According to r²SCAN, YAl2AsSe6 (space group P1) has a volume of the conventional unit cell of 273.7 Å³, a number of atoms in the cell of 10 and a volume per atom of 27.37 Å³.
According to GGA-PBE, Pb2SSe (space group R-3m) has a unit cell volume (hexagonal axes) of 341.1 Å³, a number of formula units Z of 3 and a volume per atom of 28.42 Å³.
According to GGA-PBEsol, ZrTa2TiSi4 (space group Pmm2) has a unit-cell volume of 124.9 Å³, a number of formula units Z of 1 and a volume per atom of 15.61 Å³.
According to MACE-MPA-0 (machine-learned potential), Ti2HfCN2 (space group C2) has a volume of the conventional unit cell (Z = 2) of 126.4 Å³.
According to GFN1-xTB (tight binding), iodargyrite (AgI) has a cell volume (Z = 2) of 143.9 Å³.
According to EAM (force field), Co2PdFe4 (space group I4mm) has a conventional cell volume of 166.3 Å³ and a number of formula units Z of 2.
At the r²SCAN level, BaAg2S2 (barium silver sulfide) (space group Pnma) shows a unit cell volume (20 atoms) of 469.6 Å³ and a volume per atom of 23.48 Å³.
According to LDA, zinc-blende SiGe has a unit cell volume of 166.0 Å³ and a number of formula units Z of 4.
At the GFN1-xTB (tight binding) level, spinel TiS2 shows a volume of the conventional unit cell of 901.0 Å³, a number of atoms in the cell of 48 and a volume per atom of 18.77 Å³.
At the rVV10 level, C7H9NO2S (space group P1) shows a unit-cell volume of 380.9 Å³ and a number of formula units Z of 2.
According to GGA-PBEsol, Co4AgRu5 intermetallic (space group P4/mmm) has a volume of the conventional unit cell (10 atoms) of 124.1 Å³ and a volume per atom of 12.41 Å³.
At the GGA-PBEsol level, Sn2Ge3Se2S3 (space group Cm) shows a cell volume V of 447.6 Å³ and a number of formula units Z of 2.
According to HSE, MgPtCuIn intermetallic (space group F-43m) has a unit-cell volume of 262.3 Å³ and a number of formula units Z of 4.
At the GGA-PBEsol level, α-CuInSe2 shows a volume of the unit cell of 386.1 Å³, a number of atoms in the cell of 16 and a volume per atom of 24.13 Å³.
According to r2SCAN+rVV10, CuPd2Br2Cl4 (space group P-1) has a unit cell volume (9 atoms) of 218.9 Å³.
At the r2SCAN+U+rVV10 level, NaCrGe2Cl8 (space group P-1) shows a conventional cell volume (Z = 1) of 291.8 Å³.